DFT results

Sn2Se3 (P-3m1) was studied in r²SCAN+rVV10, where its elastic constant (C11) equals 79.1 GPa, its elastic constant (C12) equals 28.1 GPa, its elastic constant (C13) equals 23.3 GPa, its elastic constant (C33) equals 45.9 GPa, its elastic constant (C44) equals 12.3 GPa and its elastic constant (C14) equals 2.2 GPa. Ba2In2Al (C2/m) was studied in r2SCAN, where its elastic constant (C46) equals 3.6 GPa. Ti5InS8 (C2/m, #12) was studied in r2SCAN, where its elastic constant (C44) equals 37.7 GPa, its elastic constant (C55) equals 34.5 GPa, its elastic constant (C66) equals 46.1 GPa, its elastic constant (C15) equals 2.7 GPa, its elastic constant (C25) equals 3.3 GPa and its elastic constant (C35) equals 11.6 GPa. scheelite-type lanthanum orthoarsenate was studied in r2SCAN, where its elastic constant (C16) equals -26.7 GPa. YMgAlSe4 (Imma) was studied in r²SCAN+rVV10, where its elastic constant (C11) equals 114 GPa, its elastic constant (C12) equals 37.4 GPa, its elastic constant (C13) equals 49.3 GPa, its elastic constant (C22) equals 112 GPa, its elastic constant (C23) equals 53.9 GPa and its elastic constant (C33) equals 93.9 GPa. Within r²SCAN+U, MnTiTeO6 (P-31c) is found to have an elastic constant (C11) of 281 GPa, an elastic constant (C12) of 140 GPa, an elastic constant (C13) of 67.6 GPa, an elastic constant (C33) of 148 GPa, an elastic constant (C44) of 43.1 GPa and an elastic constant (C15) of -0.5 GPa. Within r2SCAN, Zn2Ir2CoFeTa2 (P-4m2, #115) is found to have an elastic constant (C11) of 346 GPa, an elastic constant (C12) of 88.1 GPa, an elastic constant (C13) of 185 GPa, an elastic constant (C33) of 252 GPa, an elastic constant (C44) of 130 GPa and an elastic constant (C66) of 32.0 GPa. In4Pd4Ba3 (Immm, #71) was studied in r2SCAN, where its elastic constant (C44) equals 14.4 GPa, its elastic constant (C55) equals 10.8 GPa and its elastic constant (C66) equals 45.4 GPa. Within r2SCAN, Mo7W5 (C2/m, #12) is found to have an elastic constant (C11) of 472 GPa, an elastic constant (C12) of 180 GPa, an elastic constant (C13) of 225 GPa, an elastic constant (C22) of 518 GPa, an elastic constant (C23) of 180 GPa and an elastic constant (C33) of 473 GPa. C12H10Cl2HgN4O2 (P2/c, #13) was studied in r²SCAN+rVV10, where its elastic constant (C44) equals 11.3 GPa, its elastic constant (C55) equals 13.4 GPa, its elastic constant (C66) equals 6.1 GPa, its elastic constant (C15) equals 12.2 GPa, its elastic constant (C25) equals -3.3 GPa and its elastic constant (C35) equals 5.3 GPa. Within r2SCAN, IrRhCaP2 (P3_221, #154) is found to have an elastic constant (C11) of 198 GPa, an elastic constant (C12) of 117 GPa, an elastic constant (C13) of 105 GPa, an elastic constant (C33) of 230 GPa, an elastic constant (C44) of 67.6 GPa and an elastic constant (C14) of 2.2 GPa. Within r²SCAN+rVV10, SnBaS2 (Pm, #6) is found to have an elastic constant (C11) of 63.5 GPa, an elastic constant (C12) of 37.4 GPa, an elastic constant (C13) of 22.5 GPa, an elastic constant (C22) of 72.7 GPa, an elastic constant (C23) of 30.7 GPa and an elastic constant (C33) of 79.1 GPa.